First-principles data

Q: What does r²SCAN give for the ZrCoSi(201) surface (space group Pnma)?
A: The surface energy is 2.21 J m-2.

Q: What does r²SCAN give for the Hf2InC MAX phase(10-11) surface?
A: The surface energy is 2.08 J m-2.

Q: What does r²SCAN give for the NiUSe3(101) surface (space group Pnma) (2 Se termination above U)?
A: The surface energy is 0.51 J m-2.

Task: estimate the r²SCAN result for the (101) surface of Mg2Si2AsP3 (space group C2).
Answer: surface energy 0.87 J m-2

Task: estimate the HSEsol result for the Pt2Pd3Cu(110) surface (space group P4/mmm) (7.8 Å film) (remark: doubtful: it includes the strain energy of another functional's geometry).
Answer: surface energy 1.90 J m-2

Q: What does r²SCAN give for the Rb2MgSnTe4(301) surface (space group I-42m) (remark: may be polar)?
A: The surface energy is 0.29 J m-2.

Task: estimate the r²SCAN result for the Ti6SiAs2(10-10) surface (space group P-62m) (Ti termination above As).
Answer: surface energy 1.92 J m-2

Task: estimate the r²SCAN result for the TaW15B16(113) surface (space group C2).
Answer: surface energy 2.44 J m-2